## MoOBrCl3 (P1)
rev-vdW-DF2 results
enthalpy of formation: -1.22 eV per atom